Computed values

When Ti3ZnB4 (space group P-6m2) is calculated with r²SCAN, the minimal coincident interface area with diamond(001) within 2% mismatch is 101 Å² and the film strain on (001) diamond in the best-matching simple epitaxial relationship is 16.5 %.